{"formula": "Heusler Co2NbAl", "xc": "DFT-r2SCAN", "cell volume [Å³]": 208.8, "number of atoms in the cell": 16}
{"formula": "cubic Laves phase HoAl2", "xc": "DFT-r2SCAN", "cell volume [Å³]": 475.4, "number of atoms in the cell": 24}
{"formula": "KAgCrO4", "sg": "P21/m", "xc": "DFT-r2SCAN", "conventional cell volume (14 atoms) [Å³]": 230.9}
{"formula": "rhombohedral Mg2(OH)3Cl", "sg": "R-3m", "xc": "DFT-PBE", "volume of the unit cell (hexagonal axes, Z = 6) [Å³]": 612.9, "volume per atom [Å³]": 11.35}
{"formula": "Sn2TiPbO6", "sg": "P4mm", "xc": "DFT-r2SCAN", "unit cell volume [Å³]": 136.4, "number of atoms in the cell": 10}
{"formula": "BaTaS3", "sg": "P63/mmc", "xc": "DFT-PBEsol", "unit cell volume [Å³]": 225.8, "number of atoms in the cell": 10}
{"formula": "Cu2MgSiTeSe3", "sg": "Cm", "xc": "DFT-r2SCAN", "unit cell volume (16 atoms) [Å³]": 372.8, "volume per atom [Å³]": 23.30}
{"formula": "V2Mn3CoGa2", "sg": "R3m", "xc": "MACE-MPA-0 (machine-learned potential)", "unit cell volume (hexagonal axes) [Å³]": 294.3, "number of formula units Z": 3}
{"formula": "tetragonal Pb2TaSnO6", "sg": "P4/mmm", "xc": "DFT-PBE", "unit cell volume [Å³]": 145.4, "number of formula units Z": 1}
{"formula": "tetragonal YSc2InP", "sg": "P4/mmm", "xc": "DFT-PBEsol", "cell volume V [Å³]": 122.1, "number of formula units Z": 1}
{"formula": "monoclinic HgTl2PbCl4", "sg": "C2/m", "xc": "PET-OMAD-S (machine-learned potential)", "unit cell volume [Å³]": 471.9, "number of atoms in the cell": 16}
{"formula": "rhombohedral PbSnPAs", "sg": "R3m", "xc": "DFT (LDA)", "unit-cell volume (hexagonal axes) [Å³]": 366.2, "number of atoms in the cell": 12}
{"formula": "orthorhombic PbAl4O7", "sg": "Pmn21", "xc": "DFT-r2SCAN", "unit cell volume [Å³]": 325.0, "number of formula units Z": 2, "volume per atom [Å³]": 13.54}
{"formula": "rhombohedral CePbAl2O6", "sg": "R32", "xc": "SevenNet-0 (machine-learned potential)", "cell volume (hexagonal axes, Z = 3) [Å³]": 332.2}
{"formula": "SnTeSe4", "sg": "C2/m", "xc": "r2SCAN+D3(BJ)", "conventional cell volume (Z = 2) [Å³]": 323.2}
{"formula": "LiInTe2", "sg": "Pna21", "xc": "r2SCAN+rVV10", "volume of the unit cell [Å³]": 524.3, "number of formula units Z": 4}
{"formula": "orthorhombic CsSr2Ir2Si7", "sg": "Cmcm", "xc": "DFT-r2SCAN", "cell volume (Z = 4) [Å³]": 1016}
{"formula": "orthorhombic lithium metal", "sg": "Cmcm", "xc": "DFT (LDA)", "unit cell volume (4 atoms) [Å³]": 74.24}
{"formula": "trigonal Ga5InN6", "sg": "P3m1", "xc": "PET-OMAD-S+D3(BJ) (machine-learned potential)", "volume of the unit cell (Z = 1) [Å³]": 141.9}
{"formula": "tetragonal Mn3Fe7Pt2Pd2", "sg": "P4mm", "xc": "DFT-PBEsol", "remark": "not the ground state; doubtful: the cells may be in different spin or electronic states, so their differences needn't come from the stated change", "cell volume (14 atoms) [Å³]": 176.5}
{"formula": "orthorhombic ordered GaP0.6As0.4", "sg": "Imm2", "xc": "DFT-r2SCAN", "unit cell volume (20 atoms) [Å³]": 424.2, "volume per atom [Å³]": 21.21}
{"formula": "HfTi3C2N2", "sg": "P4/mmm", "xc": "DFT-PBEsol", "cell volume [Å³]": 81.85, "number of formula units Z": 1}
{"formula": "rhombohedral Pd4Ag3", "sg": "R-3m", "xc": "DFT-r2SCAN", "unit-cell volume (hexagonal axes) [Å³]": 332.0, "number of atoms in the cell": 21}
{"formula": "CsCl-type AlPd", "xc": "revPBE", "volume of the conventional unit cell (2 atoms) [Å³]": 29.62}
{"formula": "triclinic ordered Sn0.25Ge0.75O", "sg": "P1", "xc": "rVV10", "conventional cell volume (8 atoms) [Å³]": 140.3}
{"formula": "rhombohedral ordered Mg0.2Hg0.8S0.4Se0.6", "sg": "R3m", "xc": "SevenNet-0 (machine-learned potential)", "unit cell volume (hexagonal axes) [Å³]": 853.4, "number of atoms in the cell": 30, "volume per atom [Å³]": 28.45}
{"formula": "K3LiO2", "sg": "Pn-3m", "xc": "DFT-r2SCAN", "unit cell volume (12 atoms) [Å³]": 230.5}
{"formula": "tetragonal Y5PdTe4", "sg": "I4/m", "xc": "r2SCAN+rVV10", "cell volume [Å³]": 566.8, "number of formula units Z": 2, "volume per atom [Å³]": 28.34}
{"formula": "hexagonal W3SnSe8", "sg": "P-6m2", "xc": "r2SCAN+D3(BJ)", "unit-cell volume (12 atoms) [Å³]": 261.0}
{"formula": "hexagonal Mg2ZnBN3", "sg": "P63/mmc", "xc": "PET-OMat-S (machine-learned potential)", "conventional cell volume [Å³]": 173.6, "number of formula units Z": 2}
{"formula": "monoclinic ordered Al0.5In0.5NbO4", "sg": "P2", "xc": "HISS", "unit cell volume (12 atoms) [Å³]": 130.2}
{"formula": "tetragonal Ag6GaGe9As12", "sg": "I-4", "xc": "DFT-r2SCAN", "cell volume (Z = 2) [Å³]": 1234}